{"compound": "hexagonal MoSe2(0001) deposited on cubic InAs(111)A", "method": "r²SCAN+rVV10 with HSE06 band edges", "valence band offset ΔEv (positive if lower in InAs) [eV]": -0.84, "conduction band offset ΔEc (positive if lower in InAs) [eV]": 0.27}